tetragonal CuMg4O5 (space group I4/m) by MACE-MPA-0 (machine-learned potential) => unit cell volume (20 atoms) 193.0 Å³
tetragonal VPd2LaO6 (space group P42/nbc) by r2SCAN => unit cell volume (Z = 4) 513.2 Å³, volume per atom 12.83 Å³
C15 ZrCo2 (space group Fd-3m) by BLYP => unit cell volume 340.6 Å³, number of atoms in the cell 24
monoclinic PtBaAs2O8 (space group C2/m) by PBEsol => unit cell volume 345.3 Å³, number of atoms in the cell 24